Formula, Space group, Method, Result
GeN₂Sn, R3̄m, r2SCAN, conventional cell volume (hexagonal axes) 155.3 Å³; number of atoms in the cell 12
Sc₈Se₃Si₄Te, R3̄m, PET-OMat-S (machine-learned potential), cell volume V (hexagonal axes) 1023 Å³; number of formula units Z 3
HfIrSi, Pnma, r2SCAN, unit cell volume (12 atoms) 188.2 Å³
PbSr₂, Fm3̄m, r2SCAN, conventional cell volume 524.0 Å³; number of atoms in the cell 12
GeSi₃, P3m1, GFN1-xTB (tight binding), unit cell volume (8 atoms) 180.3 Å³
LaLu₂Ni₄Zn₂, C2/m, PBEsol, cell volume V 307.3 Å³; number of formula units Z 2
AlC₂GeTi₄, P6̄m2, PBEsol, unit cell volume 107.3 Å³; number of atoms in the cell 8; volume per atom 13.41 Å³
KZrPO5, C2/c, SevenNet-l3i5 (machine-learned potential), unit cell volume (32 atoms) 456.5 Å³